With r2SCAN+rVV10, we obtain for orthorhombic TiSi(001) on a β-Zr2N2S(10-10) substrate (remark: this method failed a lab check: work of separation) an ideal work of separation of 1.55 J/m^2.
Calculations on Sc5GeTe4 in R-3m with r2SCAN+rVV10 yield a density of 5.48 g/cc, a formation energy with respect to competing phases of 0 meV atom⁻¹, an atomisation energy per atom of 4.83 eV/atom and a total DOS at the Fermi energy of 0.48 per eV per atom.
Calculations on the hafnium tantalum nitride HfTaN2 in Pbcm with DFT-r2SCAN yield a hafnium electric field gradient (Vzz) of -4.07 ×10²¹ V/m², a (Vxx − Vyy)/Vzz at the Hf site of 0.37, a Hf quadrupolar coupling magnitude of 331 MHz, a highest Hf NQR frequency of 70.0 MHz, a tantalum electric field gradient (Vzz) of -4.82 ×10²¹ V/m² and a (Vxx − Vyy)/Vzz at the Ta site of 0.44.
With optPBE-vdW, we obtain for the (010) face of Y6RhZn5 intermetallic in Cmmm (slab thickness = 7.4 Å) (remark: doubtful: it includes the strain energy of another functional's geometry) an E_surf of 1.2 J/m^2.